Calculated properties

Ca2ZrTiSi2O10 (P-1), Eu on Ca's site by r²SCAN with HSE06 band edges (remark: further charges may be stable) => 0–0 transition energy for hole capture starting from charge state 0 3.04 eV, structural relaxation energy after a defect of charge 0 captures a hole 0.75 eV, average phonon energy ⟨ħω⟩ for hole trapping at a defect of charge 0 70 meV, Huang–Rhys factor S (lower bound, hole capture, q = 0) 10.8, classical energy barrier for hole capture by multiphonon emission at charge 0 1.74 eV, Eem (radiative h⁺ capture, initial charge 0) 2.29 eV